- ZnH₂Se₂O₈ (No. 14), for T = 300 K: r2SCAN meta-GGA Λ_median of heat-carrying phonons 8.0 nm, median speed of heat-carrying phonons 2.0 km s⁻¹
- BiCoPtO₆ (No. 163): r2SCAN+U unscreened plasma energy of the conduction electrons 1.43 eV, minimum Drude plasma frequency over polarization directions 1.29 eV, fraction of incident sunlight absorbed by an opaque specimen 67 %, T_vis of a 10 nm film 75 %, width of the hyperbolic frequency range 0.00 eV, average imaginary part of the interband relative permittivity (800–2500 nm) 16